First-principles data

[r2SCAN meta-GGA] CaVMnP₂ (space group No. 119): ε2 at 0.5 eV excluding the intraband (Drude) term = 12, ε2 at 0.75 eV excluding the intraband (Drude) term = 18, ε2 at 1 eV excluding the intraband (Drude) term = 18, ε2 at 1.25 eV excluding the intraband (Drude) term = 13, ε2 at 1.5 eV excluding the intraband (Drude) term = 14, ε2 at 2 eV excluding the intraband (Drude) term = 12
[r2SCAN meta-GGA] film of Tb on SiGe(110): interface energy E_int = -2.44 J/m²
[DD-r2SCANH with spin-orbit coupling] delafossite LaCuO₂ (space group No. 166): computed bandgap energy = 4.49 eV
[r2SCAN meta-GGA] CuVO₃F (space group No. 2): elastic stiffness constant C11 = 231 GPa, elastic stiffness constant C12 = 78.2 GPa, elastic stiffness constant C13 = 100 GPa, elastic stiffness constant C22 = 184 GPa, elastic stiffness constant C23 = 80.5 GPa, elastic stiffness constant C33 = 287 GPa
[r2SCAN meta-GGA] Ba₃Cu₁₁ (space group No. 71): width of the energy range where the principal components of Re ε differ in sign = 0.00 eV, interband ε2 averaged over 800–2500 nm = 35
[r2SCAN meta-GGA] HgCdTe2 (space group P3m1): electronic band gap at the r2SCAN level without SOC = 0.24 eV
[v2-sregTM] PtAl₃ (010) (space group No. 62), 11.5 Å film: work function φ = 3.98 eV
[r2SCAN with HSE06 band edges] BaSF (space group C2/m), O on F's site, in the growth that favours it most (remark: further charges may be stable): energy of formation for net charge 0 with the electron chemical potential at the VBM = 1.93 eV, energy of formation for net charge -1 with the electron chemical potential at the VBM = 2.89 eV
[r2SCAN meta-GGA] Zr₆Rh₁₆Si₇ (space group No. 225) (remark: metallic, and in good metals electrons carry most of the heat): bulk modulus divided by modulus of rigidity = 2.55, vl = 6.12 km/s, transverse sound velocity = 3.10 km/s, Debye sound velocity vD = 3.48 km/s, Debye temperature θD = 422 K, theoretical minimum κL = 1.1 W/(m K)
[r2SCAN with spin–orbit coupling] BaGa₂O₄ (space group No. 182), electrons as charge carriers: (PF/τ)_max (300 K) = 2.6 ×10¹⁰ W/(m K² s), (PF/τ)_max (600 K) = 7.0 ×10¹⁰ W/(m K² s), (PF/τ)_max (900 K) = 13 ×10¹⁰ W/(m K² s)
[HSE06 with spin–orbit coupling] C₆H₁₀N₃O₆PZn (space group No. 2), holes in the valence band (remark: The holes are so heavy that they may hop rather than move in bands, which the calculation assumes): Seebeck coefficient S at T = 600 K and doping concentration 1e+18 cm⁻³ = 754 uV/K, Seebeck coefficient S at T = 600 K and doping concentration 1e+19 cm⁻³ = 556 uV/K, Seebeck coefficient S at T = 600 K and doping concentration 1e+20 cm⁻³ = 357 uV/K, Seebeck coefficient S at T = 600 K and doping concentration 1e+21 cm⁻³ = 150 uV/K
[DD-r2SCANH+SOC] Ga4SiGe3O14 (space group R-3m), on the lattice of In4SiGe3O14: computed smallest valence-to-conduction band gap at the same k-point = 2.537 eV